r²SCAN run on TaNb3Fe2B4 (space group Amm2) finished: unit-cell volume = 227.8 Å³, number of formula units Z = 2
PET-MAD-S 1.6 (machine-learned potential) run on tetragonal Ag2CdSiSe4 (space group I-4) finished: conventional cell volume (Z = 2) = 412.0 Å³, volume per atom = 25.75 Å³
r²SCAN0 run on orthorhombic BaCaO2 (space group Pnma) finished: conventional cell volume = 278.6 Å³, number of atoms in the cell = 16, volume per atom = 17.41 Å³
r²SCAN run on ZrTiSi2 (space group Pmc21) finished: unit cell volume = 130.5 Å³, number of formula units Z = 2, volume per atom = 16.31 Å³
r²SCAN+U run on trigonal KGaUCl6 (space group P-31c) finished: volume of the conventional unit cell = 607.1 Å³, number of atoms in the cell = 18
GGA-PBE run on rock-salt stannous telluride finished: unit cell volume = 261.9 Å³, number of formula units Z = 4
r²SCAN run on monoclinic AgCuGa2Te3Se (space group Cm) finished: unit cell volume (Z = 2) = 439.6 Å³, volume per atom = 27.48 Å³
r²SCAN+rVV10 run on monoclinic Br (elemental bromine) (space group C2/m) finished: cell volume V (4 atoms) = 131.0 Å³, volume per atom = 32.74 Å³
AM05 run on orthorhombic Mg2SeS (space group Pmc2_1) finished: volume of the unit cell = 196.4 Å³, number of formula units Z = 2
SevenNet-0 (machine-learned potential) run on Ni2CuIn2 (space group P3m1) finished: volume of the conventional unit cell = 80.59 Å³, number of atoms in the cell = 5
r²SCAN run on hexagonal Nb4ZnC2P (space group P-6m2) finished: unit cell volume (Z = 1) = 113.0 Å³
optB86b-vdW run on hexagonal SiC (carborundum) (space group P-6m2) finished: conventional cell volume (Z = 1) = 18.29 Å³
r²SCAN run on Ca3Pt7Si2 (space group R-3m) finished: conventional cell volume (hexagonal axes, 36 atoms) = 647.3 Å³
r²SCAN+rVV10 run on orthorhombic SrPdGa3 (space group Cmcm) finished: unit cell volume (20 atoms) = 397.0 Å³
LDA run on tetragonal SrEuTi2O6 (space group I-42m) finished: unit-cell volume = 226.1 Å³, number of formula units Z = 2
r²SCAN+U run on tetragonal Bi2VO5 (space group I4mm) finished: cell volume (16 atoms) = 226.2 Å³, volume per atom = 14.14 Å³
r²SCAN+rVV10 run on tetragonal BaMg2SnBi (space group P4/nmm) finished: volume of the unit cell (10 atoms) = 301.9 Å³
GGA-PBEsol run on tetragonal TiNb (space group I4_1/amd) finished: volume of the conventional unit cell = 269.9 Å³, number of formula units Z = 8
r²SCAN run on trigonal K3P7 (space group P31m) finished: unit cell volume = 323.2 Å³, number of formula units Z = 1, volume per atom = 32.32 Å³
r²SCAN run on Ti3Ni2Si4 (space group C2/m) finished: unit cell volume = 243.5 Å³, number of atoms in the cell = 18, volume per atom = 13.53 Å³
revPBE+D3 run on alpha-tungsten(VI) chloride finished: unit cell volume (hexagonal axes, Z = 3) = 530.2 Å³
PET-MAD-S 1.6 (machine-learned potential) run on SnGe3S8 (space group P1) finished: volume of the conventional unit cell = 316.0 Å³, number of formula units Z = 1
r²SCAN+SOC run on cubic ZrV4W (space group F-43m) finished: volume of the unit cell = 363.7 Å³, number of formula units Z = 4
r²SCAN run on orthorhombic Er2Ni3In5 (space group Cmc2_1) finished: volume of the conventional unit cell = 776.8 Å³, number of formula units Z = 4